Calculated properties

[DFT-r2SCAN] Y6AsP2Se3 (C2/m): band centre from the Fermi level (filled shells, P 3p) = -3.45 eV, electrons per atom (filled shells, Se 4p) = 4.7, band centre from the Fermi level (filled shells, Se 4p) = -4.74 eV